Computed values

We ran r2SCAN+rVV10 with HSE06 band edges on barium substituting for potassium in KNdS2 in No. 166 (remark: 4f levels left out) and found that its charge-state transition level (0/+) referenced to the VBM is 3.07 eV and its charge-state transition level (0/+) under the CBM is 0.06 eV.

We ran DFT (r2SCAN) on boron substituting for indium in amorphous In40O60 (at.%) (site-averaged) (remark: the same calculation in HSE06 failed its lab check; a learned potential made the glass) and found that its charge-state transition level (0/+) referenced to the VBM is 0.24 eV.

When the hydrogen-hydrogen pair (H_i–H_i) in dicopper oxide in No. 224 is calculated with DFT (r2SCAN) (remark: the host may rearrange around H_i–H_i(-2)), the charge-state transition level (2−/0) referenced to the VBM is 0.91 eV.

When the hydrogen interstitial in HgGa4As4Se in No. 160 is calculated with hybrid DFT (HSE06), the charge-state transition level (0/+) referenced to the VBM is 0.98 eV and the charge-state transition level (0/+) under the CBM is 0.00 eV.

We ran hybrid DFT (HSE06) on aluminum substituting for germanium in Cu2MgGeTe4 in No. 121 and found that its charge-state transition level (−/0) referenced to the VBM is 0.05 eV and its charge-state transition level (−/0) under the CBM is 0.83 eV.

We ran hybrid DFT (HSE06) on lithium substituting for beryllium in ZnBeSi2N4 in No. 82 (remark: further charges may be stable) and found that its charge-state transition level (−/0) referenced to the VBM is 0.66 eV and its charge-state transition level (−/0) under the CBM is 4.13 eV.

When interstitial H in CaMgGe in Pnma is calculated with DD-RSH-CAM, the charge-state transition level (−/0) referenced to the VBM is 0.00 eV and the charge-state transition level (−/0) under the CBM is 0.19 eV.

We ran hybrid DFT (HSE06) on the hydrogen interstitial in Sr6Al7O16F in No. 122 and found that its charge-state transition level (−/+) referenced to the VBM is 3.79 eV and its charge-state transition level (−/+) under the CBM is 1.48 eV.

We ran DD-RSH-CAM on interstitial Sn in TiSn9O20 in C2/m (remark: further charges may be stable) and found that its charge-state transition level (3+/4+) referenced to the VBM is 3.08 eV and its charge-state transition level (3+/4+) under the CBM is 1.39 eV.

We ran r2SCAN with HSE06 band edges on Mg on In's site in ZnInGaO4 in Cmcm (remark: further charges may be stable) and found that its charge-state transition level (−/0) referenced to the VBM is 1.09 eV and its charge-state transition level (−/0) under the CBM is 1.65 eV.

When the fluorine-vacancy pair (F_O–V_Hf) in hafnium orthosilicate in No. 141 is calculated with hybrid DFT (HSE06) (remark: the host may rearrange around F_O–v_Hf(+1)), the charge-state transition level (−/+) referenced to the VBM is 1.41 eV and the charge-state transition level (−/+) under the CBM is 5.83 eV.

When beryllium substituting for lanthanum in amorphous La40O60 (at.%) (site-averaged) is calculated with hybrid DFT (HSE06) (remark: this method failed its lab check; a learned potential made the glass), the charge-state transition level (−/0) referenced to the VBM is 0.72 eV and the charge-state transition level (−/0) under the CBM is 4.04 eV.